Calculated properties

Zn3Co (P6_3/mmc) was studied in r2SCAN, where its magnetic moment per formula unit equals 0.00 μB.
Within r2SCAN+rVV10, PuPbCl6 (R-3) is found to have a total spin moment of 4.0 μB per formula unit.
PuNpRb2Br8 (P-1) was studied in r2SCAN+rVV10, where its total spin moment per formula unit equals 0.00 μB.
Within r2SCAN, YGdRb2S4 (R-3m) is found to have a total spin moment per formula unit of 0.00 μB.
Na5Ba4SrMg5Ga5Se20 (P1) was studied in r2SCAN, where its total magnetic moment equals 0.00 μB/formula unit.
AlAgCo2 (P-6m2) was studied in PBEsol (remark: another spin order may be lower), where its magnetic moment equals 1.81 μB per formula unit.
Within r2SCAN+rVV10, Cd3TeSe2 (P3m1) is found to have a M_tot of 0.00 μB per formula unit.
Cu4Ti3 (I4/mmm) was studied in r2SCAN+D3(BJ)-ATM, where its magnetic moment equals 0.44 μB/formula unit.
Within r2SCAN, strontium copper borate (SrCu2(BO3)2) (I-42m) is found to have a total magnetic moment per formula unit of 0.00 μB.
MnHg2S3 (I-4m2) was studied in PBEsol, where its magnetic moment equals 0.00 μB/formula unit.
Within r2SCAN, MnCa2P2O9 (C2/c) (remark: another spin order may be lower) is found to have a net magnetic moment of 3.00 μB/formula unit.
Within r2SCAN+rVV10, CdSrSbF (P4/nmm) is found to have a total magnetic moment of 0.00 μB/formula unit.
UCdSr2O6 (P2_1/c) was studied in r2SCAN, where its net magnetic moment equals 0.00 μB per formula unit.
ZnCo2Gd3 (P4/mmm) was studied in HSE06 (remark: another spin order may be lower), where its magnetic moment equals 23.41 μB/formula unit.
Within PBEsol+SOC, ZnIr2Mn (Fm-3m) (remark: not the ground state) is found to have a net magnetic moment of 3.08 μB/formula unit.
Nb2HfTe2 (P4/mmm) was studied in r2SCAN+rVV10, where its total magnetic moment equals 0.00 μB per formula unit.